r2SCAN+SOC gives ScPtGa (P63/mmc) a conventional cell volume (Z = 2) of 101.9 Å³.

r²SCAN predicts that AlB (P-3m1) has a unit cell volume of 252.5 Å³ and a number of formula units Z of 12.

BLYP gives GaAl₂N₃ (P4/nmm, no. 129) a unit cell volume of 110.0 Å³, a number of formula units Z of 2 and a volume per atom of 9.164 Å³.

r²SCAN predicts that ordered Mg₀.₄Cd₀.₆S (Imm2, no. 44) has a cell volume (20 atoms) of 484.8 Å³ and a volume per atom of 24.24 Å³.

r2SCAN+rVV10 predicts that TlCuO (I4̄m2, no. 119) has a unit cell volume of 437.0 Å³, a number of formula units Z of 8 and a volume per atom of 18.21 Å³.

PET-OMat-S (machine-learned potential) predicts that Ta₂NbN₃ (Pmm2, no. 25) has a volume of the conventional unit cell (12 atoms) of 139.7 Å³.

GGA-PBE predicts that PrCr₂B₆ (Immm, no. 71) has a cell volume (Z = 2) of 171.5 Å³.

r2SCAN+rVV10 gives MgAl2SiP4 (Pmn21) a volume of the conventional unit cell (16 atoms) of 329.3 Å³.

GGA-PBEsol gives BaTiMnBi₂O (Pmmm, no. 47) (remark: doubtful: it relaxed to a cell whose proportions differ from the given one's by over 8%) a unit-cell volume of 137.1 Å³ and a number of formula units Z of 1.

PET-OMat-S (machine-learned potential) gives Ti2MoFe (P4/mmm) a unit cell volume of 57.76 Å³, a number of atoms in the cell of 4 and a volume per atom of 14.44 Å³.

r²SCAN gives HfTiV₂O₈ (Cm, no. 8) a conventional cell volume of 286.7 Å³ and a number of formula units Z of 2.

HSE12 predicts that AuBe (P213) has a unit-cell volume of 102.6 Å³ and a number of formula units Z of 4.

r²SCAN gives AcGaO3 (I4/mcm) a volume of the unit cell of 246.2 Å³, a number of atoms in the cell of 20 and a volume per atom of 12.31 Å³.

r²SCAN gives AlHf₆TiN₁₀ (Cm, no. 8) a unit cell volume of 423.4 Å³ and a number of atoms in the cell of 36.

PET-OMAD-S (machine-learned potential) gives ordered Hf₀.₇₅Ti₀.₂₅H₂ (I4/mmm, no. 139) a unit-cell volume of 195.2 Å³ and a number of atoms in the cell of 24.

r²SCAN predicts that orthorhombic LiFeO₂ (Pmmn, no. 59) has a unit cell volume of 71.44 Å³, a number of atoms in the cell of 8 and a volume per atom of 8.930 Å³.